Calculated properties

Calculations on CsFe2Se3 in Cmcm with DFT (PBEsol) (remark: not the ground state) yield a total spin moment of 5.75 μB/formula unit.

With DFT (r2SCAN), we obtain for YThCo2 in I4_1md, tetragonal a total spin moment of 0.00 μB/formula unit.

With PBE0, we obtain for magnesium hafnate in R-3, rhombohedral a total spin moment of 0.00 μB/formula unit.

With DFT (r2SCAN), we obtain for Ti2Fe2Co2InAl in P-4m2, tetragonal a total spin moment of 0.00 μB/formula unit.

With PBE+U, we obtain for Rb2Ni2O3F2 in C2/m a total spin moment of 0.00 μB/formula unit.

With r²SCAN+rVV10, we obtain for FeNb4V3Se20 in Pm (remark: the magnetic order is undecided) a total spin moment of 5.59 μB/formula unit.

Calculations on BaCa2O3 in P63/mmc with DFT (r2SCAN) yield a total spin moment of 0.00 μB/formula unit.

Calculations on Sb(BO3)(TeO3) in P31c with r²SCAN+rVV10 yield a total spin moment of 0.00 μB/formula unit.

Calculations on LiNbIrGa in F-43m, cubic with r²SCAN+rVV10 yield a total spin moment of 0.00 μB/formula unit.

With r²SCAN+U, we obtain for NiV2O6 in P42/mnm a total spin moment of 0.00 μB/formula unit.

With r²SCAN+rVV10, we obtain for ThZr3 in Pm-3m, cubic a total spin moment of 0.00 μB/formula unit.

With DFT (r2SCAN), we obtain for Y2ScB4N in R3m a total spin moment of 0.00 μB/formula unit.